First-principles data

According to r2SCAN, Au2 Y3 (P4/mbm, #127) has a cell volume V (10 atoms) of 253.3 Å³.

At the r2SCAN level, Na3 O8 Sr1 (Fmmm, #69) shows a cell volume V (48 atoms) of 641.8 Å³ and a volume per atom of 13.37 Å³.

At the HSE06 level, In3 Se1 (Imm2, #44) shows a cell volume V (8 atoms) of 218.9 Å³.

At the r²SCAN+rVV10 level, Cs3 Rb3 Ta2 Te10 (P-62m, #189) shows a cell volume V of 683.1 Å³ and a number of atoms in the cell of 18.

According to LDA, Cd3SeC3 (P-6m2) has a cell volume V of 108.4 Å³ and a number of formula units Z of 1.

At the r2SCAN level, magnesium indium sulfide (I-4, #82) shows a cell volume V of 358.4 Å³ and a number of atoms in the cell of 14.

At the r2SCAN level, Mg2 O5 Sr1 Zn2 (C2/m, #12) shows a cell volume V of 226.8 Å³ and a number of atoms in the cell of 20.

According to r²SCAN+rVV10, Li2 Np1 Te4 Y1 (P2/m, #10) has a cell volume V of 233.4 Å³, a number of formula units Z of 1 and a volume per atom of 29.18 Å³.